Computed values

Na2TaNbO6 (space group Pmm2) by r2SCAN => unit-cell volume 123.9 Å³, number of formula units Z 1, volume per atom 12.39 Å³
trigonal NbTaSrBa₃O₉ (space group P3m1) by OFR2 => unit-cell volume 231.8 Å³, number of atoms in the cell 15
tetragonal Cu₄Pd₄Mn (space group I4/mmm) by PBEsol => unit-cell volume 234.8 Å³, number of formula units Z 2
SrPdGe3 (space group I4mm) by r2SCAN => unit-cell volume (10 atoms) 206.6 Å³, volume per atom 20.66 Å³